First-principles data

compound  theory  electron barrier from the lower sheet into the upper [eV]
2D heterostructure Sb2Te2Se/SnS2  r²SCAN+rVV10 with HSE06 band edges  0.334
2D heterostructure PtSeS/BiOBr  r²SCAN+rVV10 with HSE06 band edges  0.220
2D heterostructure MgBr2/In2Se3-oct  r²SCAN+rVV10 with HSE06 band edges  3.25
2D heterostructure PbI2/BiOI  r²SCAN+rVV10 with HSE06 band edges  0.503
2D heterostructure CH/MoSe2  r²SCAN+rVV10 with HSE06 band edges  2.74
2D heterostructure HfS2/InSe  r²SCAN+rVV10 with HSE06 band edges  -0.776